DFT results

r2SCAN+rVV10 predicts that C5H4ClIN4O (space group P21/c) has a N 2p orbital occupancy per atom of 3.6, a normalized first moment of the occupied N 2p projected density of states about the VBM of -4.73 eV, an I 5p orbital occupancy per atom of 4.8, a normalized first moment of the occupied I 5p projected density of states about the VBM of -1.50 eV, a Cl 3p orbital occupancy per atom of 5.0 and a normalized first moment of the occupied Cl 3p projected density of states about the VBM of -3.41 eV.

r2SCAN gives Lu3TlN (space group Pm-3m, No. 221) a Lu 5d orbital occupancy per atom of 1.9, an occupied Lu 5d band center relative to the Fermi level of -2.91 eV, a Lu 4f orbital occupancy per atom of 14, an occupied Lu 4f band center relative to the Fermi level of -5.43 eV, a Tl 6s orbital occupancy per atom of 1.2 and an occupied Tl 6s band center relative to the Fermi level of -7.86 eV.

r2SCAN+U gives Ca5Cr3O13 (space group P1, No. 1) a Cr 3d orbital occupancy per atom of 3.9, a normalized first moment of the occupied Cr 3d projected density of states about the VBM of -5.58 eV, an O 2p orbital occupancy per atom of 4.9 and a normalized first moment of the occupied O 2p projected density of states about the VBM of -4.12 eV.

r2SCAN gives Ti3SnH2 (space group Ama2, No. 40) a H 1s orbital occupancy per atom of 1.2 and an occupied H 1s band center relative to the Fermi level of -6.55 eV.